Simulation summary

r²SCAN gives PdMnGe (space group P-62m) a manganese 3d density of states at the Fermi energy per eV per manganese atom of 0.36, a palladium 4d density of states at the Fermi energy per eV per palladium atom of 0.28, a germanium 4s density of states at the Fermi energy per eV per germanium atom of 0.062 and a germanium 4p density of states at the Fermi energy per eV per germanium atom of 0.43.
r²SCAN predicts that a (10-13) slab of barium metastannate (BaSnO3) (space group P6_3/mmc) (remark: may be polar) has an E_surf of 1.5 J m⁻².
r²SCAN gives dolomite-type MgSnB2O6 a specific isochoric heat capacity cv at T = 298 K of 0.582 J/g·K.
r²SCAN gives Hf2Ge (space group I4/mcm) an unscreened plasma energy ħω_pl of 3.8 eV, an rms electron speed at EF of 0.50 ×10⁶ m/s, a spin-summed Fermi-level DOS of 0.42 per eV per atom, an electron-phonon coupling strength of 0.31, an electron–phonon transport coupling constant λtr of 0.33 and a phonon energy at which the cumulative transport electron-phonon coupling reaches half its total of 14 meV.